| compound | space group | case | functional | remark | result | measured |
|---|---|---|---|---|---|---|
| WNi2Rh6 | C2/m, #12 | - | r²SCAN | - | bulk elastic modulus 270 GPa | - |
| Ba2MgS3 | P-3m1 | - | LMBJ | - | hole effective mass (harmonic mean over directions) 0.759 mₑ | - |
| ZrPdZn2 | P2_1/m, #11 | - | r²SCAN | - | Pd quadrupolar coupling magnitude 101 MHz; highest zero-field quadrupole resonance frequency of the Pd nuclei 28.2 MHz; EFG V_zz (Zn) 2.44 ×10²¹ V/m²; zinc electric field gradient (EFG) asymmetry parameter 0.57; Zn quadrupolar coupling magnitude 7.19 MHz; highest zero-field quadrupole resonance frequency of the Zn nuclei 2.04 MHz | - |
| amorphous CH (atomic ratio C:H = 51:49, 1.536 g/cm3) | - | - | r2SCAN+rVV10 | a learned potential made the glass; this method failed its lab check; its conductivities tend to be low | thermal conductivity at 600 K from Allen-Feldman theory 0.903 W/m-K | - |
| Ti2RuPdSb2 | I-42d, #122 | - | HSE06 | - | calculated E_g^dir 1.24 eV; calculated energy gap including spin-orbit interaction 1.05 eV; calculated min. direct gap (incl. SOC) 1.20 eV | - |
| Ti2SiC | P4/mmm | +0.5% uniaxial strain along [100] | LDA | - | lowest zone-center optical phonon frequency (negative if imaginary) 67.05 cm⁻¹ | - |
| GaAl2P3 | Cc | interstitial H, in the growth that favours it most | r2SCAN with HSE06 band edges | - | defect formation energy with E_F halfway between the VBM and CBM 2.09 eV | - |
| MgHfCoIr | F-43m, #216 | - | r²SCAN | metallic, and in good metals electrons carry most of the heat | bulk-to-shear modulus ratio 2.17; longitudinal acoustic velocity 4.52 km/s; speed of sound (transverse waves) 2.42 km/s; average speed of sound 2.70 km/s; Debye characteristic temperature 323 K; minimum lattice thermal conductivity κ_min 0.84 W/m-K | - |
| alpha-quartz silicon(IV) oxide | - | pair made of substitutional magnesium on the silicon site and interstitial sodium (Mg_Si–Na_i) | HSE06 | the host may rearrange around Mg_Si–Na_i(+2); shallow levels aren't counted | most positive stable charge state 2 e | - |
| amorphous As48Si8Se26Te18 | - | - | r2SCAN+rVV10 | a learned potential made the glass; its conductivities tend to be high | k_min(300 K) in the Cahill-Pohl model 0.28 W/m-K; high-temperature amorphous limit of thermal conductivity (Cahill–Pohl) 0.28 W/m-K; P-wave velocity V_P 2.35 km/s; transverse sound velocity v_t 1.26 km/s | - |
| Cu4SnSiS6 | Cm | -1.2% biaxial strain in the (001) plane | PBEsol | without LO-TO splitting | highest optical phonon frequency at Γ 522 cm⁻¹ | - |
| Ag2HgSiSe2S2 | C2, #5 | valence-band holes | HSE06+SOC | - | Seebeck coefficient at 600 K and a carrier concentration of 1e+18 cm⁻³ 659 uV/K; Seebeck coefficient at 600 K and a carrier concentration of 1e+19 cm⁻³ 461 uV/K; Seebeck coefficient at 600 K and a carrier concentration of 1e+20 cm⁻³ 269 uV/K; Seebeck coefficient at 600 K and a carrier concentration of 1e+21 cm⁻³ 115 uV/K | - |
| chalcopyrite zinc germanium diphosphide | I-42d, #122 | +1% biaxial strain in (110), no Poisson relaxation | r²SCAN | - | lowest zone-center optical phonon frequency (negative if imaginary) 102.5 cm⁻¹; mean electronic dielectric constant ε_∞ 10.69; directionally averaged long-wavelength refractive index 3.269 | unstrained ZnGeP2 (chalcopyrite, I-42d): electronic permittivity = 10.07, refractive index = 3.09 |
| ε-oxovanadium(V) phosphate | Cc, #9 | conduction-band electrons | r2SCAN+SOC | - | Seebeck coefficient at 300 K and a carrier concentration of 1e+18 cm⁻³ -647 uV/K; Seebeck coefficient at 300 K and a carrier concentration of 1e+19 cm⁻³ -450 uV/K; Seebeck coefficient at 300 K and a carrier concentration of 1e+20 cm⁻³ -264 uV/K; Seebeck coefficient at 300 K and a carrier concentration of 1e+21 cm⁻³ -137 uV/K | - |
| Nb6WPd | I4/mmm, #139 | - | PBEsol | - | bulk elastic modulus 206 GPa | - |
| Ca2Co2Sn2C | C2/m, #12 | - | r²SCAN | - | electronic density of states N(E_F) with SO coupling 0.37 per eV per atom | - |
| Rb2Nb6VCl18 | R-3, #148 | - | r2SCAN+U | - | elastic constant C11 50.9 GPa; elastic constant C12 13.7 GPa; elastic constant C13 17.9 GPa; elastic constant C33 64.5 GPa; elastic constant C44 21.5 GPa; elastic constant C14 -3.2 GPa | - |
| La3ZnAlSe7 | P63 | - | r2SCAN+rVV10 | - | mean Bader atomic volume of lanthanum 21.7 Å³; mean Bader atomic volume of zinc 14.6 Å³; mean Bader atomic volume of aluminum 5.8 Å³; mean Bader atomic volume of selenium 32.2 Å³ | - |
| Ta6RhPd | Pm-3, #200 | - | r²SCAN | - | bare conduction-electron plasma energy E_p 2.93 eV; lowest plasmon energy 20.97 eV; quasi-static Q_LSPR (−ε_1/ε_2) at 633 nm 0.05; α_s (opaque sample) 34 %; visible light transmittance of a 10 nm film 11 %; avg. Im ε_inter for λ from 800 to 2500 nm 60 | - |
| BaMg2NiZn | P4/mmm, #123 | - | r²SCAN | - | avg. Im ε_inter for λ from 800 to 2500 nm 11 | - |
| MgGaAlS3Se | Cc, #9 | - | WC | doubtful: it includes the strain energy of another functional's geometry | ΔE_f -0.97 eV/atom | - |
| 4H-carborundum | P6_3mc, #186 | pair made of interstitial hydrogen and interstitial hydrogen (H_i–H_i) | HSE06 | - | metastable double acceptor level (2-/-) above E_v 1.57 eV; metastable double acceptor level (2-/-) below E_c 1.57 eV | - |
| Sc4Ti2MgZnN2 | I4/mmm, #139 | - | r²SCAN | - | volume 16.3 Å³ per atom | - |
| HfZr2Pt3In3 | Amm2, #38 | - | r²SCAN | - | ΔE_f -0.90 eV/atom | - |
| BaTiP2 | P4/nmm | - | PBEsol | - | volume 24.5 Å³ per atom | - |
| PrPt | Cmcm | (110) surface, ending in Pr over Pt | r²SCAN | - | γ_surf 1.22 J m-2 | - |
| BaAu7Ge2 | Cmmm | - | r²SCAN | - | volume 23.1 Å³ per atom | - |
| cubic calcium difluoride | - | pair made of a calcium vacancy and interstitial hydrogen (V_Ca–H_i) | PBE0 | - | acceptor ionization energy (-/0) 1.89 eV | - |
| LiBiHfS4 | Imma, #74 | - | r²SCAN | - | CBM effective mass 0.69 mₑ | - |
| KLaTe4 | P4/nbm | - | r2SCAN+rVV10 | - | centroid of the occupied Te 5s PDOS (E_VBM = 0) -11.04 eV; 5p-projected electron count per Te site in the occupied bands 4.4; centroid of the occupied Te 5p PDOS (E_VBM = 0) -2.58 eV | - |
| cubic lead telluride (100)/monoclinic zirconia(11-1) interface | - | - | r2SCAN+rVV10 | - | work of interfacial separation 0.505 J m-2; minimum interfacial distance 2.29 angstrom; dipole-induced potential shift at the interface -0.0476 eV | - |
| hexagonal chromium aluminum carbide (0001)/fcc copper(111) interface | - | - | r2SCAN+rVV10 | - | work of interfacial separation 4.17 J m-2; minimum interfacial distance 2.37 angstrom; ΔΦ (Cr2AlC relative to Cu) -0.219 eV | - |